Simulation summary

- Tc₃VTi₆O₂₀ (I4₁md): r2SCAN+U energy by which the lowest altermagnetic ordering is favored over its best non-AM competitor 2.9 meV per magnetic atom, average altermagnetic spin splitting 0.064 eV, largest altermagnetic band splitting 0.47 eV